Formula, Symmetry, Theory, Result
orthorhombic OsFeB4, Pmn2_1, r2SCAN, conventional cell volume 97.32 Å³; number of formula units Z 2
rhombohedral Zr2Te3, R-3, MACE-MPA-0 (machine-learned potential), "conventional cell volume (hexagonal axes, 30 atoms) 861.2 Å³; volume per atom 28.71 Å³"
orthorhombic MoTi, Cmmm, LDA, conventional cell volume (4 atoms) 60.04 Å³
orthorhombic Pd2B, Pnnm, optB88-vdW, conventional cell volume 77.86 Å³; number of formula units Z 2; volume per atom 12.98 Å³
monoclinic Sn3Zn2O8, C2/m, HISS, conventional cell volume 316.2 Å³; number of formula units Z 2
orthorhombic Ga3P2As, Pmn2_1, PBEsol, conventional cell volume (12 atoms) 250.8 Å³
Rb2TaNbS6, Fm-3m, PET-MAD-S 1.6+D3(BJ) (machine-learned potential), conventional cell volume (40 atoms) 915.6 Å³
Ca6CuAu2Bi3, Immm, r2SCAN, conventional cell volume 647.5 Å³; number of atoms in the cell 24